Calculated properties

Task: estimate the PBEsol result for RuZr5 (Cmmm, orthorhombic).
Answer: Debye temperature (elastic) 296.6 K

Task: estimate the PBEsol result for CuFe3 (Cmcm, orthorhombic).
Answer: Debye temperature (elastic) 356.7 K

Task: estimate the PBEsol result for Mo2ZrTaP4 (Pmm2, orthorhombic).
Answer: Debye temperature (elastic) 526.0 K

Q: What does PBEsol give for AlIn3Sb3As (Pmm2, orthorhombic)?
A: The Debye temperature (elastic) is 216.4 K.

Task: estimate the GFN1-xTB (tight binding) result for WNbZrSnS8 (P-1).
Answer: Debye temperature (elastic) 239.0 K

Q: What does PET-OMat-S (machine-learned potential) give for KAgCl3 (C2/c) (remark: doubtful: it relaxed to a cell whose proportions differ from the given one's by over 8%)?
A: The Debye temperature (elastic) is 140.5 K.

Task: estimate the PBEsol result for Mo2RhNi (Pmmn).
Answer: Debye temperature (elastic) 479.6 K

Q: What does PET-OMat-S (machine-learned potential) give for Ga6NP5 (Pmm2)?
A: The Debye temperature (elastic) is 437.7 K.